Sc4As2SeS in P2/m
functional: r2SCAN meta-GGA
elastic constant C44: 74.7 GPa
elastic constant C55: 74.5 GPa
elastic constant C66: 61.6 GPa
elastic constant C15: -20.1 GPa
elastic constant C25: 18.0 GPa
elastic constant C35: -0.4 GPa

CdSn2F6·6H2O in P-1, #2
functional: r²SCAN+rVV10
elastic constant C44: 5.2 GPa
elastic constant C55: 9.5 GPa
elastic constant C66: 5.9 GPa
elastic constant C14: 1.1 GPa
elastic constant C15: -0.6 GPa
elastic constant C16: 3.9 GPa

B2NiO6Pt in R-3, #148
functional: r²SCAN+U
elastic constant C15: 13.9 GPa

Ca2LaGe4 (calcium lanthanum germanide) in Immm, #71
functional: r2SCAN meta-GGA
elastic constant C11: 121 GPa
elastic constant C12: 38.7 GPa
elastic constant C13: 25.5 GPa
elastic constant C22: 107 GPa
elastic constant C23: 30.9 GPa
elastic constant C33: 104 GPa

KIn(C2O4)2·4H2O in I41/a, #88
functional: r²SCAN+rVV10
remark: elastically unstable
elastic constant C16: 4.6 GPa

intermetallic Rh4Ir3Zn in C2/m, #12
functional: r2SCAN meta-GGA
elastic constant C46: 0.6 GPa

monoclinic copper difluoride
functional: r2SCAN meta-GGA
elastic constant C46: -8.7 GPa

intermetallic Y6PtZn5 in Cmmm, #65
functional: r2SCAN meta-GGA
elastic constant C11: 129 GPa
elastic constant C12: 35.9 GPa
elastic constant C13: 52.8 GPa
elastic constant C22: 132 GPa
elastic constant C23: 50.8 GPa
elastic constant C33: 113 GPa

Ca3FN3Si in C2/c, #15
functional: r2SCAN meta-GGA
elastic constant C11: 171 GPa
elastic constant C12: 41.2 GPa
elastic constant C13: 69.8 GPa
elastic constant C22: 190 GPa
elastic constant C23: 37.3 GPa
elastic constant C33: 221 GPa

Ga2AlCrS6 in C2/c
functional: r2SCAN meta-GGA
elastic constant C46: 11.4 GPa

trisodium hexafluoromanganate in P21/c, #14
functional: r²SCAN+U
elastic constant C46: 6.0 GPa

intermetallic Sr3Ag2Au4 in C2/m, #12
functional: r2SCAN meta-GGA
elastic constant C44: 18.1 GPa
elastic constant C66: 21.0 GPa
elastic constant C25: -19.4 GPa